First-principles data

Within r2SCAN with spin–orbit coupling, electrons in the conduction band of Cu2SnSeS2 (Cmc2_1) (remark: The undoped crystal's own electrons and holes change the coefficient by 10 μV/K or more up to 10¹⁸ per cm³ at 300 K, up to 10¹⁹ at 600 K and up to 10²⁰ at 900 K, and the second set's often at heavier doping and lower temperature too. Those values hang on the gap, and on giving electrons and holes the same relaxation time. r2SCAN usually makes a gap too narrow. HSE06 gives these bands a gap of 0.60 eV) is found to have a thermopower S with 1e+18 carriers/cm³ at room temperature of -70 μV K⁻¹, a thermopower S with 1e+19 carriers/cm³ at room temperature of -62 μV K⁻¹ and a thermopower S with 1e+20 carriers/cm³ at room temperature of -66 μV K⁻¹.